Zr2TaFe (P4mm) by DFT (r2SCAN) → DOS at the Fermi level 0.83 per eV per atom
strontium indium arsenide (SrInAs) (Pnma) by r2SCAN+rVV10 → DOS at the Fermi level 0.14 per eV per atom
intermetallic Ag8Zn3Ga2 (C2/m) by DFT (r2SCAN) → DOS at the Fermi level 0.26 per eV per atom
intermetallic Rh2In9 (P21/c) by DFT (r2SCAN) → DOS at the Fermi level 0.30 per eV per atom
barium copper silicide (Ba3Cu4Si2) (C2/m) by DFT (r2SCAN) → DOS at the Fermi level 0.42 per eV per atom
intermetallic La4Ir3 (C2/m) by DFT (r2SCAN) → DOS at the Fermi level 0.62 per eV per atom
La3Cu2Ga9 (Immm) by DFT (r2SCAN) → DOS at the Fermi level 0.43 per eV per atom
Y2HfAs3 (I4/mmm) by DFT (r2SCAN) → DOS at the Fermi level 0.26 per eV per atom
intermetallic MgTi4Ru5 (P4/mmm) by DFT (r2SCAN) → DOS at the Fermi level 0.43 per eV per atom
intermetallic ScZr5Rh6 (Cmmm) by DFT (r2SCAN) → DOS at the Fermi level 0.88 per eV per atom
Ba2Ag5GaAl4 (Amm2) by DFT (r2SCAN) → DOS at the Fermi level 0.34 per eV per atom
Hf2ZrInB (P4/mmm) by DFT (r2SCAN) → DOS at the Fermi level 0.49 per eV per atom
CuAgAl (P21/m) by DFT (r2SCAN) → DOS at the Fermi level 0.27 per eV per atom
yttrium gold silicide (YAuSi) (P63/mmc) by DFT (r2SCAN) → DOS at the Fermi level 0.44 per eV per atom
yttrium rhodium silicide (Y2Rh2Si) (C2/c) by DFT (r2SCAN) → DOS at the Fermi level 0.65 per eV per atom
intermetallic Mn2Pt9Bi (P4/mmm) by DFT (r2SCAN) → DOS at the Fermi level 0.64 per eV per atom
YMnAl (Imma) by DFT (r2SCAN) → DOS at the Fermi level 0.79 per eV per atom
copper hafnium sulfide (CuHf2S4) (Fd-3m) by DFT (r2SCAN) → DOS at the Fermi level 0.35 per eV per atom
intermetallic La3Ir2Zn4 (C2/m) by DFT (r2SCAN) → DOS at the Fermi level 0.63 per eV per atom
V8Cr2Co (C2/m) by DFT (r2SCAN) → DOS at the Fermi level 0.83 per eV per atom
intermetallic NbPd2Ag (P4/mmm) by DFT (r2SCAN) → DOS at the Fermi level 0.56 per eV per atom
intermetallic LaYCuGa (F-43m) by DFT (r2SCAN) → DOS at the Fermi level 0.68 per eV per atom
ruthenium iron silicide (Ru2FeSi) (P4/mmm) by DFT (r2SCAN) → DOS at the Fermi level 0.35 per eV per atom
intermetallic YPdPtAl (P-3m1) by DFT (r2SCAN) → DOS at the Fermi level 0.51 per eV per atom
intermetallic Mg2Au3Sn (P4/mmm) by DFT (r2SCAN) → DOS at the Fermi level 0.24 per eV per atom
Zr6AuC4 (Cmcm) by DFT (r2SCAN) → DOS at the Fermi level 0.36 per eV per atom
strontium iridium silver germanide (SrIrAgGe) (P4/nmm) by DFT (r2SCAN) → DOS at the Fermi level 0.43 per eV per atom
strontium aluminum silicide (SrAl2Si2) (Pnma) by DFT (r2SCAN) → DOS at the Fermi level 0.058 per eV per atom
Hf3As2 (Pnma) by DFT (r2SCAN) → DOS at the Fermi level 0.40 per eV per atom
intermetallic Y10NiZn3 (P63/mmc) by DFT (r2SCAN) → DOS at the Fermi level 0.60 per eV per atom
Y5ZnTe4 (I4/m) by r2SCAN+rVV10 → DOS at the Fermi level 0.32 per eV per atom
intermetallic Sr2Ag3Al5 (Ibam) by DFT (r2SCAN) → DOS at the Fermi level 0.42 per eV per atom